[r²SCAN] CsAgBeS2 (space group Cmme): volume of the conventional unit cell = 488.8 Å³, number of formula units Z = 4, volume per atom = 24.44 Å³
[GGA-PBEsol] Ag6As2O6SeS (space group R3): volume of the conventional unit cell (hexagonal axes) = 825.6 Å³, number of atoms in the cell = 48, volume per atom = 17.20 Å³
[r²SCAN+SOC] RhMoTaTi (space group F-43m): volume of the conventional unit cell = 249.9 Å³, number of atoms in the cell = 16, volume per atom = 15.62 Å³
[GGA-PBEsol] AlBN2 (space group P-4m2): volume of the conventional unit cell = 64.20 Å³, number of atoms in the cell = 8
[r²SCAN] Zn3Ni2MgSi2 (space group P3m1): volume of the conventional unit cell = 109.2 Å³, number of atoms in the cell = 8, volume per atom = 13.65 Å³
[r²SCAN] Tl2CdCl2F2 (space group I4/mmm): volume of the conventional unit cell = 323.3 Å³, number of formula units Z = 2
[GGA-PBEsol] MgCu2-type Pt2Ba: volume of the conventional unit cell (24 atoms) = 492.2 Å³
[HSE] FeZn3Te4 (space group P-42m): volume of the conventional unit cell = 234.3 Å³, number of formula units Z = 1, volume per atom = 29.29 Å³